Computed values

| formula | space group | method | conduction-band effective mass [mₑ] |
|---|---|---|---|
| GeSn2S2Se4 | P3m1 | TASK | 0.42 |
| ordered Li0.5Na0.5PbCl3 | R3 | MS1 | 1.39 |
| SrNa2SiS3Se | Cm | TASK | 0.64 |
| C12H6N2S3 | P-1 | r2SCAN+rVV10 | 7.40 |
| SrCuAtO6 | P312 | r²SCAN | 8.50 |
| CuAuGa2Se4 | I-4 | r²SCAN | 0.05 |
| Na5Ti2F13 | C2/m | r²SCAN | 14.00 |
| Na2Nb2O5Cl2 | I4/mmm | r²SCAN | 0.45 |